Computed values

DFT (r2SCAN) run on Ag₂Au₂SnSb (#99) finished: lowest optical-branch frequency at the BZ center (negative for an imaginary mode) = 35.59 cm⁻¹
DFT-PBEsol run on CdP₂ (#33), +2.4% biaxial strain in the (001) plane, other dimensions held finished: lowest optical-branch frequency at the BZ center (negative for an imaginary mode) = 56.87 cm⁻¹
vdW-DF2 run on SrPdH₄ (#71), +4.5% shear strain between [001] and [100] finished: lowest optical-branch frequency at the BZ center (negative for an imaginary mode) = 90.52 cm⁻¹
DFT-PBEsol run on ordered Sn₀.₅Ge₀.₅S₂ (#82) finished: lowest optical-branch frequency at the BZ center (negative for an imaginary mode) = 76.00 cm⁻¹, average electronic part of the relative permittivity = 6.053, directionally averaged long-wavelength refractive index = 2.460